{"compound": "B2 silver(I) fluoride", "method": "DFT-HSE06", "calculated smallest direct gap [eV]": 2.29, "calculated band gap in the presence of spin-orbit coupling [eV]": 1.18, "calculated lowest direct energy gap with spin–orbit effects [eV]": 2.04, "experiment": "AgF (Fm-3m): smallest direct gap 4.63 eV (single crystal, direct transition at zone centre), band gap 2.8 eV"}